r2SCAN gives Cu₂AuVSe₄ [P4̄2m] a volume of the conventional unit cell (Z = 1) of 187.0 Å³ and a volume per atom of 23.38 Å³.
PET-MAD-S 1.6 (machine-learned potential) predicts that Tl₂SnPbS₃ [Cm] has a unit cell volume of 396.3 Å³ and a number of formula units Z of 2.